Q: What does WC give for I5In4Tl (R-3m)?
A: The cell volume V (hexagonal axes, 30 atoms) is 1180 Å³.

Q: What does r2SCAN meta-GGA give for AgAlMgY (F-43m)?
A: The cell volume V is 336.2 Å³ and the number of atoms in the cell is 16.

Task: estimate the r2SCAN meta-GGA result for HfV3O8 (Immm).
Answer: cell volume V (Z = 2) 250.6 Å³

Task: estimate the r2SCAN meta-GGA result for PaMo2O8 (Cm).
Answer: cell volume V (22 atoms) 379.7 Å³

Task: estimate the r²SCAN+U result for FLiMnMoO4 (Cc).
Answer: cell volume V 442.6 Å³ and number of atoms in the cell 32

Q: What does r²SCAN+rVV10 give for BiSbSe2Te (R3m)?
A: The cell volume V (hexagonal axes, 15 atoms) is 449.7 Å³.

Q: What does HSE06 hybrid DFT give for cubic KNbO3?
A: The cell volume V is 63.05 Å³ and the number of atoms in the cell is 5.

Q: What does r2SCAN meta-GGA give for LuBeGa (P63/mmc)?
A: The cell volume V (6 atoms) is 101.8 Å³.